First-principles data

Compound & Space group & System & Theory & Remark & Result \\
\hline
C36H26Cl2N2O8 & P-1 & - & r2SCAN+rVV10 & - & ΔE_f -0.23 eV per atom \\
monoclinic Sc8PtZn2 & C2/m, No. 12 & - & DFT (r2SCAN) & metallic, and in good metals electrons carry most of the heat & Pugh's ratio B/G 2.83; longitudinal speed of sound 4.68 km s⁻¹; transverse sound velocity 2.30 km s⁻¹; Debye sound velocity v_D 2.58 km s⁻¹; Debye temperature 278 K; minimum phonon thermal conductivity 0.67 W/(m K) \\
Ba3Sr2Mg2 & R-3m & - & DFT (r2SCAN) & - & B_0 13 GPa \\
hexagonal LaPdHg & P-62m, No. 189 & - & DFT (r2SCAN) & - & B_0 82 GPa \\
trigonal CaMg2(PO4)2 & P-3, No. 147 & - & DFT (r2SCAN) & - & dimensionless Fröhlich coupling strength for electrons 3.19; polaronic binding energy of a conduction electron 186 meV; electron effective mass including polaronic renormalisation 1.0 mₑ; ⟨ħω_LO⟩ 56 meV \\
monoclinic Ge(BF4)2 & C2/m, No. 12 & - & r2SCAN+rVV10 & - & Ge 4s electron count per atom (filled states) 1.9; Ge 4s-band center vs. VBM (occupied states) -3.58 eV; Ge 4p electron count per atom (filled states) 0.7; Ge 4p-band center vs. VBM (occupied states) -3.94 eV; B 2p electron count per atom (filled states) 0.8; B 2p-band center vs. VBM (occupied states) -5.03 eV \\
monoclinic Fe2Al9 & P21/c, No. 14 & - & hybrid DFT (HSE06) & - & theoretical band-gap energy 0.00 eV \\
Na4MoO2N2 & P-1 & - & DFT (r2SCAN) & - & theoretical band-gap energy 2.71 eV \\
orthorhombic CdGeAsP & I212121, No. 24 & free carriers (electrons) & r2SCAN with spin–orbit coupling & The undoped crystal's own electrons and holes change the coefficient by 10 μV/K or more up to 10¹⁸ per cm³ at 900 K, and the second set's often at heavier doping and lower temperature too. Those values hang on the gap, and on giving electrons and holes the same relaxation time. r2SCAN usually makes a gap too narrow. HSE06 gives these bands a gap of 1.07 eV & Seebeck coefficient S at T = 300 K and doping concentration 1e+18 cm⁻³ -153 μV/K; Seebeck coefficient S at T = 300 K and doping concentration 1e+19 cm⁻³ -48 μV/K \\
MoRu3 & P-6m2 & at 300 K & DFT (r2SCAN) & metallic, and in good metals electrons carry most of the heat; the lattice part leaves out scattering by electrons, so may be too high & κ_el at 300 K from the Wiedemann–Franz relation 41 W/(m K); phonon thermal conductivity (κ_ph) 22 W/(m K); monoisotopic lattice thermal conductivity 31 W/(m K); lattice thermal conductivity at a grain size of 100 nm 16 W/(m K); phonon thermal diffusivity 8.1 mm²/s; isochoric heat capacity per unit volume 2.77 MJ/(m³ K); heat-capacity-weighted anharmonic linewidth (% of frequency) 0.34 \\
rhombohedral CaBi3O6 & R-3, No. 148 & - & HSE06 with spin–orbit coupling & - & equilibrium electron-hole pair density of the undoped crystal at 300 K 2e+21 cm⁻³; equilibrium electron-hole pair density of the undoped crystal at 600 K 2e+21 cm⁻³; equilibrium electron-hole pair density of the undoped crystal at 900 K 2e+21 cm⁻³ \\
triclinic Na2HPO4·H2O & P-1, No. 2 & - & DFT (r2SCAN) & - & dimensionless Fröhlich coupling strength for electrons 3.06; polaronic binding energy of a conduction electron 190 meV; electron effective mass including polaronic renormalisation 0.96 mₑ; hole Fröhlich coupling constant 18.4; ⟨ħω_LO⟩ 60 meV \\
monoclinic SrCrSnAs2 & C2/m, No. 12 & - & DFT (r2SCAN) & the magnetic order is undecided & largest local moment 2.90 μ_B; μ_0M_s 0.09 T; Fermi-level spin polarization magnitude 16 % \\
triclinic CoSc6Br10 & P-1, No. 2 & - & r2SCAN+rVV10 & - & mean Bader basin volume V_Bader of Co 27.1 Å³; mean Bader basin volume V_Bader of Sc 11.5 Å³; mean Bader basin volume V_Bader of Br 34.6 Å³ \\
Sc3Te4 & I-43d & - & DFT (r2SCAN) & the magnetic order is undecided & largest local moment 0.15 μ_B; μ_0M_s 0.04 T; Fermi-level spin polarization magnitude 38 %; E(lowest non-FM order) − E(FM) 2 meV per magnetic atom \\
tetragonal LiBO2 & I-42d, No. 122 & - & r2SCAN, for one domain at 0 K & - & magnitude of the longitudinal piezoelectric coefficient d_33 along c 0.0 pC/N \\